We ran GGA-PBE on a chalcopyrite ZGP(1 1 0) slab (#122) (slab thickness = 7.8 Å) and found that its CBM depth below vacuum is 4.62 eV. Experimentally, ZnGeP2 (I-42d) has a surface electron affinity of 3.58 eV.
We ran PBEsol+D3(BJ) on an AlGaInP₃(112̄0) slab (#156) (slab thickness = 4.0 Å) and found that its CBM depth below vacuum is 3.77 eV.